With PET-MAD, harmonic, at constant volume, on a structure that the potential relaxed and DFT didn't, we obtain for PdIn2Se4 in P4/mcc, #124 a harmonic heat capacity at 298 K by a learned potential of 167.3 J/(mol K).